| compound | space group | system | method | κL ∥ a (within one 100 nm grain) [W m-1 K-1] | intragrain lattice thermal conductivity along b for a grain size of 100 nm [W m-1 K-1] | lattice thermal conductivity along the c axis within a single 100 nm grain [W m-1 K-1] |
|---|---|---|---|---|---|---|
| SrHfGeO5 | C2/c | at 600 K | DFT-r2SCAN | 1.5 | 1.3 | 1.4 |
| ZnSrO2 | P3_121, no. 152 | absolute temperature 300 K | DFT-r2SCAN | 1.6 | 1.6 | 1.9 |
| GaLiNa2As2 | Cmce, no. 64 | absolute temperature 300 K | DFT-r2SCAN | 2.3 | 1.2 | 2.2 |
| In2FeO4 | I4_1/amd, no. 141 | absolute temperature 300 K | r2SCAN+U | 5.4 | 5.4 | 5.2 |
| CeMnAsO | P4/nmm | at 300 K | DFT-r2SCAN | 7.2 | 7.2 | 1.6 |
| LaK2Cl5 | Pnma, no. 62 | absolute temperature 300 K | r2SCAN+rVV10 | 0.61 | 0.83 | 0.60 |
| SrGeOS2 | P2_12_12_1, no. 19 | absolute temperature 600 K | DFT-r2SCAN | 1.0 | 0.63 | 0.59 |
| Ba3CeZrS6 | R-3c | at 300 K | r2SCAN+rVV10 | 1.1 | 1.1 | 1.8 |